DFT results

Zr3HfNa2N6 (space group Cm) by optB88-vdW (remark: doubtful) -> mean electron effective mass 0.76 m_e
ε-gallium selenide by r2SCAN+rVV10 -> mean electron effective mass 0.27 m_e; vs observed: GaSe (phase not stated): electron mass 1.6 m_e (along c)